trigonal AcHf2N3 in P-3m1 was studied in PBEsol, where its average surface energy of the equilibrium crystal shape equals 1.32 J m-2, its Wulff area fraction of the main facet family equals 38 %, its flatness of the equilibrium crystal shape equals 1.01, its elongation of the Wulff shape equals 1, its particle sphericity from the Wulff construction equals 0.89 and its nanoparticle formation energy (size 5 nm) equals -1.489 eV per atom.
Within r2SCAN, monoclinic MgIrGa3 in P2_1/m is found to have a spectral width of the indefinite-permittivity range of 0.00 eV and an interband ε2 averaged over 800–2500 nm of 41.
Within PET-MAD-S 1.6 (machine-learned potential), monoclinic HfO2 (at 4 GPa) is found to have a κl,avg (300 K) of 13.93 W/mK and a mean phonon thermal conductivity κph at 300 K, excluding phonon-isotope scattering of 13.99 W/mK. Experiment gives HfO2 (monoclinic, P21/c) at ambient pressure a thermal conductivity of 1.14 W/(m K).
monoclinic SrLaMnSbO6 in Pc was studied in r2SCAN+U, where its theoretical VBM–CBM gap equals 2.54 eV.
Within r2SCAN, monoclinic Yb5Ru2O12 in C2/m is found to have a magnetic moment of 0.00 μB per atom.
Within r2SCAN, monoclinic MnTa2Se4 in C2/m (at 300 K) is found to have a 50% quantile of the κL-weighted phonon frequency distribution for a 100 nm grain size of 61 cm-1 and a 90% quantile of the κL-weighted phonon frequency distribution for a 100 nm grain size of 155 cm-1.
tetragonal Sr5InAl2 in I4/mcm was studied in r2SCAN, where its smallest aluminum–aluminum separation d_min equals 2.54 Å, its dNN(Sr–Al) equals 3.45 Å and its dNN(Sr–In) equals 3.63 Å.
Ag substituting for Cd (Ag_Cd) in rhombohedral CdPdF6 in R-3 (in the growth that favours it most) was studied in r2SCAN with HSE06 band edges, where its defect formation energy at mid-gap equals 0.03 eV.
tetragonal ZnBe3O4 in I-42m was studied in HSE06, where its theoretical smallest direct gap equals 6.37 eV and its bandgap calculated with spin–orbit coupling (SOC) equals 6.37 eV.
Within r2SCAN+rVV10, wurtz-stannite Cu2MgSiS4 is found to have a flatness of the equilibrium crystal shape of 1.48, a Wulff area fraction of the main facet family of 32 %, an average surface energy of the equilibrium crystal shape of 0.579 J m-2 and a nanoparticle formation energy (size 5 nm) of -0.758 eV per atom.
Within r2SCAN, tetragonal CrPt8 in I4/mmm is found to have an E_f of -0.17 eV per atom.
Within r2SCAN, the (10-10) surface plane of trigonal Ba5V5O14 in P-3m1 (terminated by O (out of Ba2VO2) over Ba2VO2 and O, from the bulk band edges) is found to have a surface electron affinity (EA) of 2.66 eV.
CaPo in Fm-3m (at 600 K) was studied in r2SCAN+rVV10, where its median mean free path (MFP) of heat-conducting phonons equals 23 nm, its median group velocity of heat-carrying phonons equals 1.6 km/s and its median τ of heat-carrying phonons equals 14 ps.
L11 PtCu in R-3m was studied in WC, where its ρ0λ within the basal plane equals 6.781 10⁻¹⁶ Ω m² and its product of resistivity and electron mean free path along the c direction equals 15.53 10⁻¹⁶ Ω m².
Within HSE06, the (11-20) surface plane of hexagonal Nb2BAs in P6_3/mmc (6.7 Å film) is found to have a theoretical VBM–CBM gap of 0.00 eV.
Within r2SCAN, monoclinic ZrGe2O6 in C2/c is found to have a static k value of 8.5.
tetragonal InSb2O4Br in P4/mmm was studied in r2SCAN, where its electron effective mass mn* (density of states) equals 0.27 m0, its electron effective density of states (Nc) at 300 K equals 3.6e+18 per cm³, its E_CB2 − E_CB1 equals 1.51 eV, its hole effective mass mp* equals 0.83 m0, its hole density-of-states effective mass equals 1.4 m0 and its Nv at 300 K equals 4.1e+19 per cm³.
Within r2SCAN, Pd8AuBi2 in Imm2 is found to have a volume-normalised absorption cross-section of a small spherical particle in water over 400–700 nm of 18 μm²/μm³ and a volume-normalised absorption cross-section of a small spherical particle in water over 700–1350 nm of 4.6 μm²/μm³.
MgCu2 Laves phase was studied in r2SCAN, where its reflectance (λ = 450 nm) equals 64 %, its reflectance (λ = 550 nm) equals 78 %, its reflectance (λ = 633 nm) equals 77 % and its reflectance (λ = 650 nm) equals 76 %.
Within r2SCAN, orthorhombic CsSc(SeO3)2 in Pnma is found to have a mean Bader atomic volume of cesium of 35.7 Å³, a mean Bader atomic volume of scandium of 8.5 Å³, a mean Bader atomic volume of selenium of 15.4 Å³ and a mean Bader atomic volume of oxygen of 16.3 Å³.
Within N12, monoclinic Ti2WAl3 in P2/m is found to have a density of electronic states g(E) within roughly 0.4 eV on either side of the Fermi level of 0.616 states/eV per atom.
orthorhombic AuAsS in Pca2_1 (at 600 K) was studied in r2SCAN+rVV10, where its 50% quantile of the κL-weighted phonon frequency distribution for a 100 nm grain size equals 46 cm-1 and its 90% quantile of the κL-weighted phonon frequency distribution for a 100 nm grain size equals 95 cm-1.
monoclinic La3Au4Sn2 in C2/m was studied in r2SCAN, where its PDOS(EF) of lanthanum 5d orbitals per eV per atom of La equals 0.37, its PDOS(EF) of lanthanum 4f orbitals per eV per atom of La equals 0.065, its PDOS(EF) of gold 5d orbitals per eV per atom of Au equals 0.043, its PDOS(EF) of tin 5s orbitals per eV per atom of Sn equals 0.010 and its PDOS(EF) of tin 5p orbitals per eV per atom of Sn equals 0.27.
Within r2SCAN, tetragonal SrAu4In4 in P4_2/nmc is found to have a DOS(EF) (with SOC) of 0.38 per eV per atom.
La3YAu4Si4 in C2/m was studied in BEEF-vdW, where its E_f equals -0.78 eV per atom.
Within r2SCAN, orthorhombic Sr3Pt3Al in Cmcm is found to have a reflectance (λ = 450 nm) of 38 %, a reflectance (λ = 550 nm) of 45 %, a reflectance (λ = 633 nm) of 50 % and a reflectance (λ = 650 nm) of 51 %.
Within r2SCAN, monoclinic In2ZnGeN4 in Pm is found to have a frequency of the lowest Γ-point optical mode (negative values denote imaginary frequencies) of 85.60 cm-1.
Within r2SCAN+rVV10, rhombohedral InSnTe2 in R-3m is found to have a ρ × λ (worst axis) of 19.8 ×10⁻¹⁶ Ω m².
Within r2SCAN + SOC, p-type carriers in monoclinic MgCd2O3 in Cc (remark: The undoped crystal's own electrons and holes change the coefficient by 10 μV/K or more up to 10¹⁸ per cm³ at 900 K, and the second set's often at heavier doping and lower temperature too. Those values hang on the gap, and on giving electrons and holes the same relaxation time. r2SCAN usually makes a gap too narrow. HSE06 gives these bands a gap of 2.01 eV) is found to have a thermopower S with 1e+18 carriers/cm³ at 600 K of 797 μV K⁻¹, a thermopower S with 1e+19 carriers/cm³ at 600 K of 599 μV K⁻¹, a thermopower S with 1e+20 carriers/cm³ at 600 K of 403 μV K⁻¹ and a thermopower S with 1e+21 carriers/cm³ at 600 K of 218 μV K⁻¹.
Within HSE06 + SOC, the CdZnO (Cd fraction 0.25)–MgZnO (Mg fraction 0.1875) heterointerface, strained to ZnO (0001) (remark: this method failed a lab check: barrier for holes) is found to have a valence-band edge of Cd0.25Zn0.75O above that of Mg0.1875Zn0.8125O of 0.204 eV.
Within r2SCAN, monoclinic CsCOF3 in P2_1/c is found to have a dimensionless Fröhlich coupling strength for electrons of 6.15 and a mean polar LO phonon energy of 26 meV.
Within r2SCAN, the (100) surface of MgRu2Ga2 in P4/mbm (ending in Mg over Ga and, on the other side, ending in Ga over Ru) is found to have an avg. surface energy γs of 1.60 J m-2 and a mean tensile surface stress τ (in-plane average) of 2.1 N/m.